Computed values

We ran GFN1-xTB (tight binding) on Al5P2As2Sb in R3m and found that its volume of the conventional unit cell (hexagonal axes) is 662.8 Å³ and its number of atoms in the cell is 30.

When CaCeGa4 in P6/mmm is calculated with r2SCAN, the cell volume V is 137.5 Å³, the number of atoms in the cell is 6 and the volume per atom is 22.91 Å³.

We ran SevenNet-0 (machine-learned potential) on RbClF2 in R-3m (remark: doubtful: it relaxed to a cell whose proportions differ from the given one's by over 8%) and found that its unit cell volume (hexagonal axes, Z = 3) is 328.7 Å³.

When Cd3Mg2SSe4 in R3m is calculated with PBEsol, the volume of the unit cell (hexagonal axes) is 800.9 Å³ and the number of formula units Z is 3.